First-principles data

* cuprite (Cu<sub>2</sub>O), pair made of a Na substitutional on Cu and a Zn substitutional on Cu: HSE06 (remark: shallow levels aren't counted) most positive stable charge state 1 e, most negative thermodynamically stable charge state -1 e